Calculated properties

Cs4UBr7 (cesium uranium bromide) in #12; r²SCAN+U; electron effective mass along b: 0.80 mₑ; electron mass parallel to the a-axis: 4.9 mₑ; electron effective mass perpendicular to the ab plane: 34 mₑ